DFT results

Within r2SCAN, YGa6 intermetallic (P4/nbm) is found to have a net magnetic moment of 0.00 μB per formula unit. FeCl2 (Pnn2) was studied in optB88-vdW, where its magnetic moment equals 0.00 μB per formula unit. ruthenium titanium germanide (Ru2TiGe) (Fm-3m) was studied in PBE, where its total magnetic moment equals 0.00 μB/formula unit. RhCo6Pt intermetallic (P-6m2) was studied in r2SCAN+rVV10, where its total magnetic moment equals 12.50 μB per formula unit.